* PdSnTe [#29]: r2SCAN+rVV10 unit cell volume 279.2 Å³, number of formula units Z 4, volume per atom 23.27 Å³
* Yb4P2O [#139]: r²SCAN unit cell volume (Z = 2) 285.8 Å³
* Mn4Fe8AlB4 [#115]: r²SCAN unit cell volume (Z = 1) 174.6 Å³
* Co3NiAl4 [#146]: PBE unit cell volume (hexagonal axes, Z = 3) 292.4 Å³